| crystal | space group | system | theory | remark | result |
|---|---|---|---|---|---|
| Sr8CaMg2 | C2/m | - | r2SCAN meta-GGA | - | volume per atom 48.1 A^3/atom |
| Zr5Ru4Ga | P4/mmm | - | r2SCAN meta-GGA | - | partial DOS of Zr 4d states at E_F per eV and Zr atom 0.47; partial DOS of Ru 4d states at E_F per eV and Ru atom 0.47; partial DOS of Ga 4s states at E_F per eV and Ga atom 0.090; partial DOS of Ga 4p states at E_F per eV and Ga atom 0.14 |
| CaMnGe2O6 | C2/c | - | r²SCAN+U | - | rms vibrational amplitude of Ca in the a direction at 298 K 0.097 Å; rms vibrational amplitude of Ca in the b direction at 298 K 0.085 Å; u_rms of Ca along c at 298 K 0.086 Å; rms vibrational amplitude of Mn in the a direction at 298 K 0.081 Å; rms vibrational amplitude of Mn in the b direction at 298 K 0.082 Å; u_rms of Mn along c at 298 K 0.078 Å |
| wurtzite zinc oxide | - | complex formed by a silicon substitutional on zinc and a tin substitutional on zinc | PBE0 | Si_Zn–Sn_Zn(+4) may not be converged | (2+/4+) CTL above the VBM 1.85 eV |
| Fe(110) (Im-3m)/Sm2O2Te(103) (I4/mmm) | - | - | r²SCAN+rVV10 | this method failed a lab check: work of separation | ideal work of separation (W_sep) 1.74 J m⁻² |
| rhombohedral dysprosium oxyfluoride | - | - | r²SCAN shifted to the HSE06 gap | - | RI at 589 nm (polarization ⊥ c) 1.81; index of refraction for c-polarized light (589 nm) 1.78 |
| Ti6CP2 | C2/m | - | r2SCAN meta-GGA | - | L* value 76; a* coordinate in CIELAB color space 0.00; b* 3; metric chroma C*_ab 3 |
| ZrRh2Cu | P4/mmm | - | PET-OMat-S (machine-learned potential) | - | lowest q = 0 optical phonon frequency ν_opt (minus sign if imaginary) 138.4 cm⁻¹ |
| Ru(0001)/SiO2(100) (rutile type) | - | - | r²SCAN+rVV10 with HSE06 band edges | - | n-type Schottky barrier height 2.58 eV |
| Y9Al3N2 | P-3m1 | neutral Y vacancy (13-fold site), 28-atom cell | vdW-DF3-opt1 | - | N(E) within ~0.4 eV of E_F 0.681 states/eV per atom |
| full-Heusler Rh2MnSn | - | - | vdW-DF2 | - | E_form -0.28 eV per atom |
| (100) Mn2Si(P2O7)2 surface | C2/c | outermost layer Mn, subsurface O | r²SCAN+U | - | outward displacement of the outermost Mn atoms relative to the slab centre -0.89 Å |
| LaScPtPdZn4 | Amm2 | - | PET-OMat-S (machine-learned potential) | - | bulk modulus K 82 GPa |
| Ba6SiGeO2 | I-42m | +3% uniaxial strain along [110] | r2SCAN meta-GGA | - | average transverse strain -0.667 % |
| Ti2CN4 | P-1 | - | r²SCAN+rVV10 | - | magnetic moment per atom 0.00 Bohr magnetons per atom |
| LaBi3O4I4 | Amm2 | - | HSE06 hybrid DFT | - | theoretical minimum vertical gap between the valence and conduction bands 2.48 eV; theoretical E_g^SOC 1.92 eV; theoretical SOC-corrected minimum direct gap 1.92 eV |